First-principles data

Q: What does r2SCAN meta-GGA give for Ba2Cr2OSe2F2 (I4/mmm)?
A: The nearest-neighbour Cr–O distance is 2.09 Å, the nearest-neighbour Ba–F distance is 2.62 Å and the nearest-neighbour Cr–Se distance is 2.76 Å.

Q: What does r²SCAN+rVV10 give for the lead hafnium sulfide PbHfS3 (Pnma, no. 62)?
A: The nearest-neighbour Hf–S distance is 2.49 Å and the nearest-neighbour Pb–S distance is 2.74 Å.

Q: What does r2SCAN meta-GGA give for the Y-Cu-Au compound Y3Cu2Au4 (C2/m, no. 12)?
A: The nearest-neighbour Cu–Au distance is 2.53 Å and the nearest-neighbour Y–Au distance is 3.06 Å.

Task: estimate the r2SCAN meta-GGA result for Cd3GeO5 (P4/nmm).
Answer: nearest-neighbour Ge–O distance 1.75 Å and nearest-neighbour Cd–O distance 2.13 Å

Q: What does r2SCAN meta-GGA give for Ag2MnS3 (Cc)?
A: The nearest-neighbour Mn–S distance is 2.20 Å and the nearest-neighbour Ag–S distance is 2.48 Å.

Q: What does r²SCAN+rVV10 give for Y6Sb2Te3Se (C2/m, no. 12)?
A: The nearest-neighbour Y–Se distance is 2.85 Å, the nearest-neighbour Y–Sb distance is 3.01 Å and the nearest-neighbour Y–Te distance is 3.08 Å.

Task: estimate the r2SCAN meta-GGA result for the Ti-Mn-Co compound Ti6MnCo5 (Immm, no. 71).
Answer: nearest-neighbour Ti–Mn distance 2.56 Å and nearest-neighbour Ti–Co distance 2.57 Å

Task: estimate the r2SCAN meta-GGA result for the lithium barium uranium nitride LiBaUN3 (P2_1/m, no. 11).
Answer: nearest-neighbour Li–N distance 1.94 Å, nearest-neighbour U–N distance 1.98 Å and nearest-neighbour Ba–N distance 2.75 Å

Task: estimate the r²SCAN+U result for the calcium yttrium manganese oxide Ca2YMn3O9 (Pnma, no. 62).
Answer: nearest-neighbour Mn–O distance 1.91 Å, nearest-neighbour Y–O distance 2.27 Å and nearest-neighbour Ca–O distance 2.31 Å

Q: What does r2SCAN meta-GGA give for Ag6SnBi (Pmm2)?
A: The first-neighbor distance r(Ag–Ag) is 2.89 Å, the nearest-neighbour Ag–Sn distance is 2.97 Å and the nearest-neighbour Ag–Bi distance is 3.05 Å.

Q: What does r2SCAN meta-GGA give for the sodium lithium technetium oxide NaLi2TcO4 (I-42m, no. 121)?
A: The nearest-neighbour Tc–O distance is 1.83 Å, the nearest-neighbour Li–O distance is 1.99 Å and the nearest-neighbour Na–O distance is 2.34 Å.

Task: estimate the r²SCAN+U+rVV10 result for Mn3Sn5Cl16 (P1).
Answer: nearest-neighbour Mn–Cl distance 2.49 Å and nearest-neighbour Sn–Cl distance 2.58 Å

Task: estimate the r2SCAN meta-GGA result for Cu3As4O6F6 (Cm).
Answer: nearest-neighbour As–O distance 1.79 Å, nearest-neighbour Cu–F distance 1.90 Å and nearest-neighbour Cu–O distance 1.95 Å

Task: estimate the r2SCAN meta-GGA result for the lanthanum manganese iridium phosphide La2MnIr3P4 (P-4m2, no. 115).
Answer: nearest-neighbour Ir–P distance 2.36 Å, nearest-neighbour Mn–P distance 2.49 Å and nearest-neighbour La–P distance 3.14 Å

Task: estimate the r2SCAN meta-GGA result for Y2Rh5Sb3 (Cmc21).
Answer: nearest-neighbour Rh–Sb distance 2.58 Å and nearest-neighbour Y–Rh distance 2.94 Å

Task: estimate the r2SCAN meta-GGA result for Ag2SO4 (Fd-3m, no. 227).
Answer: nearest-neighbour S–O distance 1.49 Å and nearest-neighbour Ag–O distance 2.50 Å

Task: estimate the r2SCAN meta-GGA result for ErHP4O12 (P2_1/c, no. 14).
Answer: nearest-neighbour H–O distance 1.01 Å, nearest-neighbour P–O distance 1.48 Å and nearest-neighbour Er–O distance 2.23 Å

Task: estimate the r²SCAN+rVV10 result for C15H10F6S2 (P-1, no. 2).
Answer: nearest-neighbour C–H distance 1.08 Å, nearest-neighbour C–F distance 1.34 Å, first-neighbor distance r(C–C) 1.36 Å and nearest-neighbour C–S distance 1.71 Å

Q: What does r2SCAN meta-GGA give for the barium rhodium oxide BaRhO3 (R-3m, no. 166)?
A: The nearest-neighbour Rh–O distance is 1.98 Å and the nearest-neighbour Ba–O distance is 2.87 Å.

Q: What does r²SCAN+rVV10 give for the potassium bismuth palladium chloride KBiPdCl6 (P312, no. 149)?
A: The nearest-neighbour Pd–Cl distance is 2.53 Å, the nearest-neighbour Bi–Cl distance is 2.72 Å and the nearest-neighbour K–Cl distance is 3.08 Å.

Q: What does r²SCAN+rVV10 give for C12H10Br6CuN2O2 (P21/c)?
A: The nearest-neighbour N–H distance is 1.02 Å, the nearest-neighbour H–C distance is 1.08 Å, the nearest-neighbour C–O distance is 1.30 Å, the first-neighbor distance r(C–C) is 1.38 Å, the nearest-neighbour C–Br distance is 1.90 Å and the nearest-neighbour Cu–O distance is 1.96 Å.

Q: What does r2SCAN meta-GGA give for Rb3OsH7 (P42/mnm)?
A: The nearest-neighbour Os–H distance is 1.66 Å and the nearest-neighbour Rb–H distance is 2.71 Å.

Q: What does r²SCAN+rVV10 give for BiInSeS2 (P21/m)?
A: The nearest-neighbour In–S distance is 2.59 Å, the nearest-neighbour Bi–S distance is 2.68 Å and the nearest-neighbour In–Se distance is 2.70 Å.

Q: What does r²SCAN+rVV10 give for C10H14DyN3O10 (P-1, no. 2)?
A: The nearest-neighbour H–O distance is 0.98 Å, the nearest-neighbour H–C distance is 1.08 Å, the nearest-neighbour N–C distance is 1.15 Å, the nearest-neighbour N–O distance is 1.22 Å, the nearest-neighbour C–O distance is 1.33 Å and the nearest-neighbour Dy–O distance is 2.25 Å.

Task: estimate the r²SCAN+U result for Mg2ZnNpO6 (R3).
Answer: nearest-neighbour Mg–O distance 2.03 Å, nearest-neighbour Zn–O distance 2.05 Å and nearest-neighbour Np–O distance 2.06 Å

Q: What does r2SCAN meta-GGA give for the Nb-V-Rh compound Nb2VRh (Ama2, no. 40)?
A: The nearest-neighbour Nb–V distance is 2.49 Å, the first-neighbor distance r(Nb–Nb) is 2.53 Å and the nearest-neighbour Nb–Rh distance is 2.77 Å.

Q: What does r2SCAN meta-GGA give for La3NiRh2In2Sn (Amm2)?
A: The nearest-neighbour Ni–Sn distance is 2.70 Å, the nearest-neighbour Ni–In distance is 2.78 Å, the nearest-neighbour Rh–Sn distance is 2.90 Å and the nearest-neighbour La–Rh distance is 3.05 Å.

Q: What does r2SCAN meta-GGA give for La2Pd5Sn (I4mm)?
A: The nearest-neighbour Pd–Sn distance is 2.65 Å and the nearest-neighbour La–Pd distance is 3.02 Å.

Q: What does r2SCAN meta-GGA give for the gold tin antimonide Au14SnSb (Amm2, no. 38)?
A: The nearest-neighbour Au–Sb distance is 2.76 Å, the nearest-neighbour Au–Sn distance is 2.76 Å and the first-neighbor distance r(Au–Au) is 2.78 Å.

Q: What does r²SCAN+U give for AgTi(SO4)2 (C2/m)?
A: The nearest-neighbour S–O distance is 1.44 Å, the nearest-neighbour Ti–O distance is 2.01 Å and the nearest-neighbour Ag–O distance is 2.38 Å.

Q: What does r2SCAN meta-GGA give for the Ag-Zn compound Ag3Zn8 (C2/m, no. 12)?
A: The nearest-neighbour Ag–Zn distance is 2.72 Å and the first-neighbor distance r(Zn–Zn) is 2.72 Å.

Task: estimate the r2SCAN meta-GGA result for Sc5Rh6Ga (Immm).
Answer: nearest-neighbour Sc–Rh distance 2.67 Å and nearest-neighbour Rh–Ga distance 2.72 Å